DFT results

With DFT (r2SCAN), we obtain for Y3FeSe [P21/m] a slowest magnon speed of 2.2 km/s.